DFT results

r²SCAN+rVV10 predicts that CsLi₂Se₄Ta [Ama2] has a mean Bader charge on cesium atoms of 0.84 e, a mean Bader charge on lithium atoms of 0.88 e, a mean Bader charge on tantalum atoms of 1.77 e and a mean Bader charge on selenium atoms of -1.09 e. r²SCAN+U predicts that F₆KPu [P3̄1c] has a mean Bader charge on potassium atoms of 0.93 e, a mean Bader charge on plutonium atoms of 2.98 e and a mean Bader charge on fluorine atoms of -0.65 e.